Calculated properties

Q: What does r2SCAN with HSE06's shift give for non-crystalline 51.8Ta2O5·30La2O3·18.2HfO2 (remark: a learned potential made the glass)?
A: The calculated Tauc gap is 5.076 eV and the refractive index at 633 nm is 2.055.

Q: What does r2SCAN with HSE06's shift give for non-crystalline Ge20Sb13Te67 (remark: a learned potential made the glass; this method failed a lab check: Tauc gap, between like materials)?
A: The calculated Tauc gap is 0.357 eV.